{"compound": "LuCuS₂", "space_group": "P3m1", "method": "DFT-PBEsol", "total magnetic moment [μB per formula unit]": 0.00}
{"compound": "AuCo₅Sn₆", "space_group": "P3̄m1", "method": "DFT-r2SCAN", "remark": "another spin order may be lower", "magnetic moment [μB/formula unit]": 4.56}
{"compound": "RhTe6Cl3", "space_group": "R-3c", "method": "HSE06+D3", "magnetic moment [μB/formula unit]": 0.00}
{"compound": "KTa(PO₄)₂", "space_group": "C2/m", "method": "r2SCAN+rVV10", "total spin moment [μB/formula unit]": 0.00}
{"compound": "Eu₄PBr₅", "space_group": "C2/m", "method": "r2SCAN+rVV10", "remark": "the magnetic order is undecided", "magnetic moment [μB per formula unit]": 28.0}
{"compound": "sudovikovite (PtSe₂)", "method": "r2SCAN+D4", "magnetic moment [μB/formula unit]": 0.00}
{"compound": "CrPt₆Au", "space_group": "P4/mmm", "method": "DFT-r2SCAN", "total spin moment [μB per formula unit]": 0.00}
{"compound": "BaSr(CO₃)₂", "space_group": "Pmn2₁", "method": "DFT-r2SCAN", "net moment [μB/formula unit]": 0.00}
{"compound": "MnFe2Pt", "space_group": "P4/mmm", "method": "DFT-r2SCAN", "total magnetic moment [μB/formula unit]": 10.22}
{"compound": "FeO", "space_group": "Fm-3m", "method": "revPBE", "remark": "in its own antiferromagnetic order", "total moment μ_tot [μB per formula unit]": 0.00}
{"compound": "PbMnI₄", "space_group": "R3̄m", "method": "PBE+D3(BJ)", "net moment [μB/formula unit]": 5.00}
{"compound": "EuIr₅P₃", "space_group": "Cmcm", "method": "DFT-PBE", "total moment μ_tot [μB per formula unit]": 0.00}